Calculated properties

We ran HSE06 on H₃PO₃ (Pna2₁) and found that its calculated minimum direct energy gap is 9.10 eV and its calculated electronic band gap E_g with SOC included is 9.03 eV.

When CsKCl6 (P2/m) is calculated with HSE06, the calculated minimum direct energy gap is 3.73 eV and the calculated electronic band gap E_g with SOC included is 3.64 eV.

When CaTm₂O₄ (Fd3̄m) is calculated with HSE06 (remark: 4f levels left out), the calculated minimum direct energy gap is 5.81 eV and the calculated electronic band gap E_g with SOC included is 5.66 eV.

When Lu3YO6 (Ia-3) is calculated with HSE06, the calculated minimum direct energy gap is 5.51 eV, the calculated electronic band gap E_g with SOC included is 5.48 eV, the D_calc is 8.29 g/cm³ and the decomposition energy (negative if stable) is 1 meV atom⁻¹.